According to r2SCAN, MnPt4CuGa2 (P4/mmm) has a ⟨V$_{Bader}$⟩(Mn) of 9.6 Å³, a ⟨V$_{Bader}$⟩(Pt) of 18.4 Å³, a ⟨V$_{Bader}$⟩(Cu) of 10.3 Å³ and a ⟨V$_{Bader}$⟩(Ga) of 10.6 Å³.
At the r2SCAN level, ScPd6Au2 (P42/mnm) shows a ⟨V$_{Bader}$⟩(Sc) of 9.7 Å³, a ⟨V$_{Bader}$⟩(Pd) of 16.0 Å³ and a ⟨V$_{Bader}$⟩(Au) of 18.3 Å³.
At the r2SCAN level, tetragonal Y$_2$AgAu (P4/mmm, #123) shows a ⟨V$_{Bader}$⟩(Y) of 16.3 Å³, a ⟨V$_{Bader}$⟩(Ag) of 28.6 Å³ and a ⟨V$_{Bader}$⟩(Au) of 32.1 Å³.
According to r2SCAN+rVV10, trigonal WMoSeS$_3$ (P3m1, #156) has a ⟨V$_{Bader}$⟩(W) of 13.3 Å³, a ⟨V$_{Bader}$⟩(Mo) of 12.5 Å³, a ⟨V$_{Bader}$⟩(Se) of 22.8 Å³ and a ⟨V$_{Bader}$⟩(S) of 21.2 Å³.
According to r2SCAN, tetragonal Ba$_2$Pd$_3$InGa$_4$ (P$\bar{4}$m2, #115) has a ⟨V$_{Bader}$⟩(Ba) of 25.5 Å³, a ⟨V$_{Bader}$⟩(Pd) of 24.1 Å³, a ⟨V$_{Bader}$⟩(In) of 23.4 Å³ and a ⟨V$_{Bader}$⟩(Ga) of 19.0 Å³.
At the r2SCAN+U+rVV10 level, triclinic TlFeCl$_5$ (P$\bar{1}$, #2) shows a ⟨V$_{Bader}$⟩(Tl) of 25.6 Å³, a ⟨V$_{Bader}$⟩(Fe) of 11.1 Å³ and a ⟨V$_{Bader}$⟩(Cl) of 32.2 Å³.
At the r2SCAN level, orthorhombic Hf$_4$MnRu$_3$ (Pmmm, #47) shows a ⟨V$_{Bader}$⟩(Hf) of 13.2 Å³, a ⟨V$_{Bader}$⟩(Mn) of 16.5 Å³ and a ⟨V$_{Bader}$⟩(Ru) of 21.0 Å³.
According to r2SCAN+rVV10, C8H8BF2LiN2O4 (P21/m) has a ⟨V$_{Bader}$⟩(Li) of 3.2 Å³, a ⟨V$_{Bader}$⟩(B) of 1.1 Å³, a ⟨V$_{Bader}$⟩(C) of 8.0 Å³, a ⟨V$_{Bader}$⟩(O) of 15.8 Å³, a ⟨V$_{Bader}$⟩(N) of 22.0 Å³ and a ⟨V$_{Bader}$⟩(H) of 6.1 Å³.
At the r2SCAN level, CuInS2 (R3m) shows a ⟨V$_{Bader}$⟩(Cu) of 14.5 Å³, a ⟨V$_{Bader}$⟩(In) of 18.9 Å³ and a ⟨V$_{Bader}$⟩(S) of 25.8 Å³.
At the r2SCAN level, orthorhombic BaLaCuSi$_3$ (Fmmm, #69) shows a ⟨V$_{Bader}$⟩(Ba) of 25.5 Å³, a ⟨V$_{Bader}$⟩(La) of 24.4 Å³, a ⟨V$_{Bader}$⟩(Cu) of 18.8 Å³ and a ⟨V$_{Bader}$⟩(Si) of 23.7 Å³.
At the r2SCAN level, cubic Y$_4$CuAl$_{12}$ (Im$\bar{3}$m, #229) shows a ⟨V$_{Bader}$⟩(Y) of 16.0 Å³, a ⟨V$_{Bader}$⟩(Cu) of 24.8 Å³ and a ⟨V$_{Bader}$⟩(Al) of 19.1 Å³.
According to r2SCAN, ZrCuAgIn (F-43m) has a ⟨V$_{Bader}$⟩(Zr) of 15.0 Å³, a ⟨V$_{Bader}$⟩(Cu) of 16.8 Å³, a ⟨V$_{Bader}$⟩(Ag) of 20.1 Å³ and a ⟨V$_{Bader}$⟩(In) of 19.6 Å³.
At the r2SCAN level, monoclinic Ba$_3$Zn$_4$In$_2$ (C2/m, #12) shows a ⟨V$_{Bader}$⟩(Ba) of 30.2 Å³, a ⟨V$_{Bader}$⟩(Zn) of 27.8 Å³ and a ⟨V$_{Bader}$⟩(In) of 33.3 Å³.
According to r2SCAN+rVV10, RhTi2Se6 (C2/m) has a ⟨V$_{Bader}$⟩(Rh) of 15.1 Å³, a ⟨V$_{Bader}$⟩(Ti) of 9.4 Å³ and a ⟨V$_{Bader}$⟩(Se) of 26.9 Å³.
According to r2SCAN+rVV10, (H3O)2HfF6 (C2/c) has a ⟨V$_{Bader}$⟩(Hf) of 9.1 Å³, a ⟨V$_{Bader}$⟩(O) of 17.0 Å³, a ⟨V$_{Bader}$⟩(H) of 1.2 Å³ and a ⟨V$_{Bader}$⟩(F) of 13.9 Å³.
At the r2SCAN level, orthorhombic Ba$_3$Pt$_2$Au (Cmmm, #65) shows a ⟨V$_{Bader}$⟩(Ba) of 25.2 Å³, a ⟨V$_{Bader}$⟩(Pt) of 32.9 Å³ and a ⟨V$_{Bader}$⟩(Au) of 32.5 Å³.
According to r2SCAN, orthorhombic SrCuSbS$_3$ (Pbam, #55) has a ⟨V$_{Bader}$⟩(Sr) of 19.0 Å³, a ⟨V$_{Bader}$⟩(Cu) of 13.6 Å³, a ⟨V$_{Bader}$⟩(Sb) of 25.7 Å³ and a ⟨V$_{Bader}$⟩(S) of 27.7 Å³.
According to r2SCAN, orthorhombic LaCoGe$_3$ (Cmmm, #65) has a ⟨V$_{Bader}$⟩(La) of 21.3 Å³, a ⟨V$_{Bader}$⟩(Co) of 14.4 Å³ and a ⟨V$_{Bader}$⟩(Ge) of 20.5 Å³.
At the r2SCAN level, hexagonal V$_2$AlN (P6$_3$/mmc, #194) shows a ⟨V$_{Bader}$⟩(V) of 10.7 Å³, a ⟨V$_{Bader}$⟩(Al) of 15.7 Å³ and a ⟨V$_{Bader}$⟩(N) of 9.5 Å³.
At the r2SCAN level, tetragonal La$_2$Pt$_4$AuSn$_3$ (P$\bar{4}$m2, #115) shows a ⟨V$_{Bader}$⟩(La) of 22.6 Å³, a ⟨V$_{Bader}$⟩(Pt) of 24.8 Å³, a ⟨V$_{Bader}$⟩(Au) of 21.8 Å³ and a ⟨V$_{Bader}$⟩(Sn) of 19.3 Å³.
At the r2SCAN+rVV10 level, rhombohedral La$_2$SeCl$_2$ (R$\bar{3}$m, #166) shows a ⟨V$_{Bader}$⟩(La) of 23.6 Å³, a ⟨V$_{Bader}$⟩(Se) of 31.5 Å³ and a ⟨V$_{Bader}$⟩(Cl) of 33.2 Å³.
According to r2SCAN, orthorhombic CuScSnS$_3$ (Pnma, #62) has a ⟨V$_{Bader}$⟩(Cu) of 12.3 Å³, a ⟨V$_{Bader}$⟩(Sc) of 10.2 Å³, a ⟨V$_{Bader}$⟩(Sn) of 21.3 Å³ and a ⟨V$_{Bader}$⟩(S) of 24.7 Å³.
At the r2SCAN level, Ca2MnGa3 (P63/mmc) shows a ⟨V$_{Bader}$⟩(Ca) of 14.4 Å³, a ⟨V$_{Bader}$⟩(Mn) of 18.3 Å³ and a ⟨V$_{Bader}$⟩(Ga) of 24.6 Å³.
At the r2SCAN level, triclinic Rb$_5$Ni$_2$O$_4$ (P$\bar{1}$, #2) shows a ⟨V$_{Bader}$⟩(Rb) of 26.9 Å³, a ⟨V$_{Bader}$⟩(Ni) of 20.6 Å³ and a ⟨V$_{Bader}$⟩(O) of 18.0 Å³.